Computed values

r²SCAN predicts that Zr₅Ge₂Sb in No. 140 has a ρλ product along the least favorable axis of 28.2 ×10⁻¹⁶ Ω m².
r²SCAN predicts that Y₄Pd₅Pt in No. 12 has a ρλ product along the least favorable axis of 25.1 ×10⁻¹⁶ Ω m².
r²SCAN predicts that CaAgAu₂Al₂ in No. 164 has a ρλ product along the least favorable axis of 19.1 ×10⁻¹⁶ Ω m².
r2SCAN+rVV10 gives Pd₂RhTe₆ in No. 12 a ρλ product along the least favorable axis of 31.7 ×10⁻¹⁶ Ω m².
r²SCAN gives Sr₃Pd₂Zn in No. 62 a ρλ product along the least favorable axis of 41.5 ×10⁻¹⁶ Ω m².
r²SCAN gives YSc₂Cu₂Ga₂ in No. 166 a ρλ product along the least favorable axis of 52.6 ×10⁻¹⁶ Ω m².
r²SCAN gives Rb2K4AuO in P1 a ρλ product along the least favorable axis of 70.5 ×10⁻¹⁶ Ω m².
r²SCAN gives Cs₃SrAs₂O₆ in No. 164 a ρλ product along the least favorable axis of 109 ×10⁻¹⁶ Ω m² and a spin polarization P of the electric current of -100 %.
r²SCAN gives La₅Y₃S₈ in No. 166 a ρλ product along the least favorable axis of 13.6 ×10⁻¹⁶ Ω m².
r²SCAN gives Sc₆NiCu in No. 139 a ρλ product along the least favorable axis of 88.3 ×10⁻¹⁶ Ω m².
r²SCAN predicts that La₃Cu₉Ga₂ in No. 71 has a ρλ product along the least favorable axis of 21.8 ×10⁻¹⁶ Ω m².
r²SCAN gives Ni₂MnTe₃ in No. 12 a ρλ product along the least favorable axis of 42.7 ×10⁻¹⁶ Ω m² and a spin polarization P of the electric current of 21 %.
r²SCAN predicts that Zr₂Ni₃As₃ in No. 62 has a ρλ product along the least favorable axis of 28.6 ×10⁻¹⁶ Ω m².
r²SCAN gives Sc₅Mg₄Ti in No. 123 a ρλ product along the least favorable axis of 96.5 ×10⁻¹⁶ Ω m².
r²SCAN gives Ga₂Al₅ in No. 15 a ρλ product along the least favorable axis of 7.38 ×10⁻¹⁶ Ω m².
r²SCAN gives SrRhGa₃ in No. 194 a ρλ product along the least favorable axis of 18.2 ×10⁻¹⁶ Ω m².
r²SCAN predicts that Ca₂Ni₃Ge in No. 166 has a ρλ product along the least favorable axis of 17.8 ×10⁻¹⁶ Ω m².
r²SCAN gives MnFe₅Ni₆ in No. 65 a ρλ product along the least favorable axis of 9.03 ×10⁻¹⁶ Ω m² and a spin polarization P of the electric current of 55 %.
r²SCAN gives TiMn₃Pt₁₂ in No. 123 a ρλ product along the least favorable axis of 13.8 ×10⁻¹⁶ Ω m² and a spin polarization P of the electric current of 5 %.
r²SCAN predicts that Mg₂AuIn₂ in No. 139 has a ρλ product along the least favorable axis of 10.7 ×10⁻¹⁶ Ω m².
r2SCAN+rVV10 gives Na2BaVSe4 in I-42m a ρλ product along the least favorable axis of 220 ×10⁻¹⁶ Ω m² and a spin polarization P of the electric current of 100 %.
r²SCAN predicts that MnPd4Au4 in I4/mmm has a ρλ product along the least favorable axis of 12.9 ×10⁻¹⁶ Ω m² and a spin polarization P of the electric current of 17 %.
r²SCAN predicts that ScPd4Zn5 in P4/mmm has a ρλ product along the least favorable axis of 28.6 ×10⁻¹⁶ Ω m².
r²SCAN predicts that CuAu2ZnAl in P21/m has a ρλ product along the least favorable axis of 20.7 ×10⁻¹⁶ Ω m².
r²SCAN predicts that Zr₂BiSb₂ in No. 127 has a ρλ product along the least favorable axis of 27.4 ×10⁻¹⁶ Ω m².
r²SCAN predicts that LaPd₅Ge₂ in No. 71 has a ρλ product along the least favorable axis of 25.2 ×10⁻¹⁶ Ω m².
r²SCAN predicts that CaMg₂Zn₂Sn₂ in No. 166 has a ρλ product along the least favorable axis of 52.7 ×10⁻¹⁶ Ω m².
r²SCAN gives Ca2Pt3CuGa4 in P-4m2 a ρλ product along the least favorable axis of 25.3 ×10⁻¹⁶ Ω m².
r²SCAN gives RhSe2 in Pnnm a ρλ product along the least favorable axis of 13.4 ×10⁻¹⁶ Ω m².
r²SCAN gives Pd4Pt5Ge4 in I4/m a ρλ product along the least favorable axis of 19.5 ×10⁻¹⁶ Ω m².
r²SCAN gives MoCo₂Pt in No. 119 a ρλ product along the least favorable axis of 20.0 ×10⁻¹⁶ Ω m² and a spin polarization P of the electric current of -6 %.
r²SCAN gives La3Ni2Rh2Ge4 in Immm a ρλ product along the least favorable axis of 28.0 ×10⁻¹⁶ Ω m².